Calculated properties

r2SCAN meta-GGA run on CuGeSiP3 (Cm) finished: elastic constant (C11) = 206 GPa, elastic constant (C12) = 41.8 GPa, elastic constant (C13) = 49.5 GPa, elastic constant (C22) = 180 GPa, elastic constant (C23) = 66.5 GPa, elastic constant (C33) = 177 GPa
r2SCAN meta-GGA run on MoRhIr4 (Cmmm) finished: elastic constant (C11) = 565 GPa, elastic constant (C12) = 255 GPa, elastic constant (C13) = 237 GPa, elastic constant (C22) = 551 GPa, elastic constant (C23) = 235 GPa, elastic constant (C33) = 562 GPa
r2SCAN+rVV10 run on C6H8O4Zn (P-1) finished: elastic constant (C11) = 48.4 GPa, elastic constant (C12) = 17.1 GPa, elastic constant (C13) = 12.7 GPa, elastic constant (C22) = 46.0 GPa, elastic constant (C23) = 10.0 GPa, elastic constant (C33) = 31.7 GPa
r2SCAN+rVV10 run on Gd7RuI12 (R-3) finished: elastic constant (C11) = 44.7 GPa, elastic constant (C12) = 13.7 GPa, elastic constant (C13) = 13.9 GPa, elastic constant (C33) = 38.8 GPa, elastic constant (C44) = 14.6 GPa, elastic constant (C14) = 2.9 GPa
r2SCAN meta-GGA run on RhV11 (Immm) finished: elastic constant (C11) = 280 GPa, elastic constant (C12) = 139 GPa, elastic constant (C13) = 205 GPa, elastic constant (C22) = 326 GPa, elastic constant (C23) = 148 GPa, elastic constant (C33) = 265 GPa
r2SCAN meta-GGA run on heidornite (Na2Ca3B5O18S2H2Cl) finished: elastic constant (C11) = 144 GPa, elastic constant (C12) = 37.9 GPa, elastic constant (C13) = 24.2 GPa, elastic constant (C22) = 97.3 GPa, elastic constant (C23) = 24.7 GPa, elastic constant (C33) = 109 GPa
r2SCAN meta-GGA run on Mg7Ba3Ge4 (C2/m) finished: elastic constant (C44) = 37.4 GPa, elastic constant (C55) = 21.9 GPa, elastic constant (C66) = 35.3 GPa, elastic constant (C15) = 0.3 GPa, elastic constant (C25) = -3.8 GPa, elastic constant (C35) = 9.5 GPa
r2SCAN meta-GGA run on RhRb2F6 (P-3m1) (remark: elastically unstable) finished: elastic constant (C11) = 36.3 GPa, elastic constant (C12) = 45.8 GPa, elastic constant (C13) = 17.7 GPa, elastic constant (C33) = 41.9 GPa, elastic constant (C44) = 13.9 GPa, elastic constant (C14) = -1.6 GPa
r2SCAN meta-GGA run on RhNi2Ti3 (P2/m) finished: elastic constant (C11) = 254 GPa, elastic constant (C12) = 122 GPa, elastic constant (C13) = 153 GPa, elastic constant (C22) = 255 GPa, elastic constant (C23) = 138 GPa, elastic constant (C33) = 265 GPa
r2SCAN+rVV10 run on C11H11CaNO7 (P-1) finished: elastic constant (C45) = 2.0 GPa, elastic constant (C46) = 2.8 GPa, elastic constant (C56) = 0.8 GPa
r2SCAN+rVV10 run on HfScSr2As4 (P2/m) finished: elastic constant (C11) = 116 GPa, elastic constant (C12) = 36.9 GPa, elastic constant (C13) = 52.8 GPa, elastic constant (C22) = 117 GPa, elastic constant (C23) = 52.8 GPa, elastic constant (C33) = 114 GPa
r2SCAN meta-GGA run on AgPt3Sr2Si4 (P-4m2) finished: elastic constant (C11) = 190 GPa, elastic constant (C12) = 64.7 GPa, elastic constant (C13) = 94.2 GPa, elastic constant (C33) = 182 GPa, elastic constant (C44) = 62.5 GPa, elastic constant (C66) = 32.3 GPa